Simulation summary

Compound & Symmetry & Functional & Theoretical E$_{g}$ [eV] \\
\hline
Cu$_{2}$LaSrP$_{2}$ & P$\bar{3}$m1 & LDA & 0.00 \\